Computed values

crystal	symmetry	theory	remark	net moment per formula unit [μB]
MgTiW3N6	P6322	r2SCAN	-	0.00
WVS4	P-6m2, #187	PBE+D3(BJ)	another spin order may be lower	0.76
TlFeSbI6	P-1	r2SCAN+rVV10	the magnetic order is undecided	4.00
ZrTi3Ir4	P4/mmm	r2SCAN	-	0.00